First-principles data

MgWO4 in P2/c, (11-1) surface, ending in O over O and MgWO2, from the bulk band edges / HSE / surface ionization potential 8.89 eV
K2Be2SnF8 in R-3m / r²SCAN / me* in the ab plane 1.3 m_e / electron effective mass along c 2.2 m_e
MgZrWO6 in P42nm / r²SCAN / Mg RMS displacement per axis at 298 K 0.076 Å / Zr RMS displacement per axis at 298 K 0.083 Å / W RMS displacement per axis at 298 K 0.066 Å / O RMS displacement per axis at 298 K 0.077 Å
B82-Zr2Al in P63/mmc, dilute-limit Mo incorporation / r²SCAN (remark: it replaces Zr) / enthalpy of dissolution per solute atom at saturation 0.77 eV / ΔV -9.6 Å³ per solute atom
Ti4Nb3Bi in P4/mmm / r²SCAN / magnetic moment 0.00 Bohr magnetons per atom
tetragonal Ru2Ge3, magnesium-for-ruthenium substitution (site 1 of 3), 1 out of 16 / r2SCAN+D3(BJ)-ATM / theoretical electronic gap between occupied and empty levels 0.016 eV
Ti3Ga7 in C2/m / r²SCAN / Ti 3d orbital occupancy per atom 3.1 / occupied Ti 3d band center relative to the Fermi level -1.87 eV / Ga 4s orbital occupancy per atom 1.0 / occupied Ga 4s band center relative to the Fermi level -6.85 eV / Ga 4p orbital occupancy per atom 2.2 / occupied Ga 4p band center relative to the Fermi level -4.16 eV
La2YScS6 in P21/c / r²SCAN / E_hull 12 meV/atom / atomization energy per atom 5.80 eV atom⁻¹ / density 4.16 g/cm^3
K2UB2O7 in C2/c / r2SCAN shifted to the HSE06 gap / direct-transition absorption onset at α = 1 × 10⁴ cm⁻¹ 4.62 eV / theoretical energy difference ΔE (absorption onset minus band gap) 0.37 eV / direct-transition absorption onset at α = 10 × 10⁴ cm⁻¹ 5.09 eV / direct absorption coefficient at 589 nm 0.00 per μm / ideal solar cell efficiency η (thickness L = 0.5 μm, direct absorption) 0.0 %
Nb2VC2 in C2/m, (010)-oriented surface, Nb2VC2 termination above Nb2VC2 / r²SCAN / surface energy per unit area 2.13 J m-2
Pb2Cd2SSe3 in R3m, constrained to the Sn2Cd2SSe3 lattice / HSE / theoretical band gap 0.86 eV
CaCoGa4 in Pmma / r²SCAN / stiffness matrix element C11 143 GPa / stiffness matrix element C12 63.5 GPa / stiffness matrix element C13 42.6 GPa / stiffness matrix element C22 141 GPa / stiffness matrix element C23 51.8 GPa / stiffness matrix element C33 125 GPa
Y2Ti2Ge2N in I4/mmm, (001)-oriented surface, Y termination above Ge / r²SCAN / tensile surface stress τ averaged over in-plane directions 1.7 N/m
TlCr2Br6 in P-31m / r2SCAN+U+rVV10 / μ_Cr 3.29 μ_B / μ_Br -0.05 μ_B
VSbSe4 in C2/m / r2SCAN+rVV10 / valence-band density-of-states effective mass 1.1 m_e / Nv at 300 K 2.8e+19 per cm³ / energy offset ΔE to the next same-spin valence band 0.02 eV
Ba3Sr3Ga4 in Amm2 / r²SCAN / d ln M/d ln V 1.94 / bulk modulus 21.1 GPa
NaCl-type CaSe, under uniaxial strain of +1.5% in the [111] direction / optB88-vdW / total energy per atom referenced to zero strain 1.371 meV/atom / uniaxial normal stress (compression negative) 1.106 GPa
YAl3O6 in R-3 / DFT-LDA / theoretical band gap 4.98 eV
Sr3Pt8Ge in R3m / r²SCAN / nearest-neighbour Pt–Ge distance 2.50 Å / first-neighbor distance r(Pt–Pt) 2.70 Å / nearest-neighbour Sr–Pt distance 3.05 Å
Hf2ZrSnSe8 in P3m1, sheared by +3.6% between the [11-20] and [0001] axes / HLE16 / theoretical band gap 0.79 eV
LaScAu4Al2 in R-3m / r²SCAN / size of the Sc NMR quadrupolar coupling CQ 0.880 MHz / highest-frequency Sc NQR line 0.189 MHz / Vzz(Al) 1.85 ×10²¹ V/m² / η of the EFG at Al 0.00 / size of the Al NMR quadrupolar coupling CQ 6.57 MHz / highest-frequency Al NQR line 1.97 MHz
In2O3 in Pnma / r²SCAN (remark: has imaginary modes) / ion-clamped dielectric constant 5.47 / refr. index 2.34 / birefringence 0.043 / reflectivity below the band gap 0.161 / clamped-ion polarisability 8.47 Å³ per formula unit / maximum polar-mode LO frequency ωLO 649 cm^-1 [experiment: In2O3 (Ia-3): electronic permittivity = 4.08 (single crystal); In2O3 (cubic, Ia-3): refractive index = 2.093 (at 589 nm)]
Ba3Rh2Bi4 in C2/m / r2SCAN+rVV10 / unscreened Drude plasma frequency ħω_p 2.23 eV / lowest principal unscreened plasma frequency 1.06 eV / ħω of the lowest plasmon 10.58 eV / αs (opaque sample) 52 % / visible light transmittance of a 10 nm film 35 % / hyperbolic bandwidth 0.00 eV
LiMgGe3N5 in Cc, spin polarisation off / r²SCAN / volume 11.2 Å³ per atom